Computed values

Fe<sub>8</sub>Ag [I4/mmm], ε<sub>biax</sub> = -2.4% in the (001) plane; DFT-PBEsol; volume per atom: 11.7 Å³ per atom